Simulation summary

At the LDA level, HfGeO4 (hafnium germanate) (Cmmm) shows a static dielectric constant of 19.3.
According to r²SCAN+D4, ZrCl4 (zirconium tetrachloride) (Fdd2) has a static dielectric constant of 9.6.